Computed values

crystal; space group; method; Sommerfeld coefficient γ (r2SCAN, SOC-corrected where applicable) [mJ/(mol K²)]; anisotropic Eliashberg T_c (r2SCAN, with any spin-orbit correction) [K]; electron-phonon coupling constant λ; T_c (isotropic Migdal–Eliashberg) [K]; λ × mean-squared phonon energy from r2SCAN (SOC correction included, if any) [meV²]; ω_log (r2SCAN, with any SOC correction) [meV]
Hf₂AlGe₃; Amm2; Eliashberg theory (on r²SCAN's linear response, with PBEsol's spin-orbit correction); 3.86; 0.0; 0.24; 0.0; 101; 16.7